Computed values

palladium platinum antimonide (PdPt14Sb) (space group Cmmm) | r2SCAN | small-sphere absorption in water over the 400–700 nm range: 14 μm²/μm³ | small-sphere absorption in water over the 700–1350 nm range: 2.2 μm²/μm³
Mg3Al4 (space group R-3m) | r2SCAN | small-sphere absorption in water over the 400–700 nm range: 4.6 μm²/μm³ | small-sphere absorption in water over the 700–1350 nm range: 1.9 μm²/μm³